We ran r²SCAN on Cu (space group Im-3m) and found that its unit-cell volume is 22.95 Å³, its number of atoms in the cell is 2 and its volume per atom is 11.47 Å³. When Ba6InGe2 (space group Immm) is calculated with r²SCAN, the unit cell volume is 1555 Å³ and the number of atoms in the cell is 36. When Al<sub>5</sub>Mn<sub>5</sub>Co<sub>4</sub>LiP<sub>5</sub>N<sub>20</sub> (space group I-4) is calculated with r²SCAN, the unit-cell volume is 828.0 Å³ and the number of formula units Z is 2. We ran r²SCAN on CdCu<sub>2</sub>GeSe<sub>4</sub> (space group I-42m) and found that its volume of the unit cell is 369.4 Å³, its number of atoms in the cell is 16 and its volume per atom is 23.09 Å³.